{"formula": "K3RbNa4Te4", "sg": "P-43m", "xc": "PBEsol", "unit cell volume [Å³]": 467.3, "number of formula units Z": 1}